* MgZn3Te4 (space group P-43m): r2SCAN+rVV10 unit cell volume 235.8 Å³, number of formula units Z 1
* Sc8Hf3TaN12 (space group C2): r²SCAN unit cell volume 541.9 Å³, number of atoms in the cell 48
* BaLaAgS3 (space group Cmcm): GGA-PBEsol unit cell volume 602.5 Å³, number of atoms in the cell 24
* Ga3As2Sb (space group I-4m2): r²SCAN cell volume V 296.6 Å³, number of formula units Z 2, volume per atom 24.72 Å³
* Tl2AsSe (space group P4/mmm): r²SCAN unit-cell volume (Z = 1) 103.3 Å³, volume per atom 25.82 Å³
* AuMgPb8 (space group C222): MACE-MPA-0 (machine-learned potential) conventional cell volume 614.8 Å³, number of atoms in the cell 20
* KCN6O2 (space group P-1): GGA-PBEsol unit cell volume (Z = 2) 263.4 Å³
* MgLaYO4 (space group I4mm): GGA-PBEsol cell volume (14 atoms) 176.0 Å³
* Sc2MgCu2Au2Al (space group P-4m2): r²SCAN unit cell volume 133.3 Å³, number of formula units Z 1, volume per atom 16.66 Å³
* Sn4C3Ge (space group P3m1): rev-vdW-DF2 unit-cell volume 152.0 Å³, number of formula units Z 1, volume per atom 19.00 Å³
* MoMn3As3 (space group P-1): r2SCAN+rVV10 cell volume V 465.9 Å³, number of atoms in the cell 28
* ZrTaC2 (space group Fd-3m): r²SCAN conventional cell volume (Z = 16) 767.4 Å³
* As2TeSe6 (space group C2/m): vdW-DF3-opt2 unit cell volume 431.3 Å³, number of formula units Z 2
* disilver selenide (space group Fm-3m): GGA-PBE volume of the unit cell 267.2 Å³, number of formula units Z 4
* MgZn5S5Te (space group P3m1): MACE-MPA-0 (machine-learned potential) cell volume (12 atoms) 264.7 Å³
* Ga5Al (space group Cmmm): r²SCAN cell volume (Z = 2) 208.6 Å³, volume per atom 17.38 Å³
* SrLaPtH5 (space group P-6m2): r²SCAN cell volume V 233.0 Å³, number of atoms in the cell 16
* MgZn4S3Se2 (space group Imm2): PET-OMat-S (machine-learned potential) unit cell volume 442.3 Å³, number of formula units Z 2
* SnSi5 (space group P3m1): GFN1-xTB (tight binding) volume of the unit cell 140.4 Å³, number of formula units Z 1
* CdHgSe2 (space group P3m1): GGA-PBE unit cell volume 120.9 Å³, number of atoms in the cell 4
* ScCuNiSn (space group F-43m): GGA-PBEsol cell volume V (16 atoms) 243.3 Å³
* Pd7Cd (space group Fm-3m): HSE volume of the unit cell (Z = 4) 492.6 Å³
* InGa6AlN8 (space group P-42m): GFN1-xTB (tight binding) cell volume 212.9 Å³, number of formula units Z 1
* half-Heusler YNiSb: PET-OMat-S (machine-learned potential) unit-cell volume 256.6 Å³, number of atoms in the cell 12
* SnHfO3 (space group R3m): MACE-MPA-0 (machine-learned potential) unit cell volume (hexagonal axes, 15 atoms) 223.5 Å³
* BaGa4O7 (space group C2/c): r2SCAN+rVV10 volume of the conventional unit cell (48 atoms) 711.8 Å³
* γ''-NbNi3 (space group I4/mmm): r²SCAN unit cell volume 96.42 Å³, number of atoms in the cell 8
* Mg3Zn3S2Te4 (space group P1): DFT-LDA unit cell volume (Z = 1) 317.8 Å³
* BaMg2Ge2 (space group I4/mmm): r2SCAN+rVV10 unit cell volume (Z = 2) 244.3 Å³
* hafnium(IV) sulfide (space group Fd-3m): HSE06+D3 volume of the unit cell (48 atoms) 1080 Å³
* Hf2ZrTiN4 (space group Cmmm): GGA-PBEsol volume of the unit cell (16 atoms) 175.6 Å³
* Ba2HgGa2O6 (space group R-3m): SevenNet-0 (machine-learned potential) unit cell volume (hexagonal axes, Z = 3) 589.5 Å³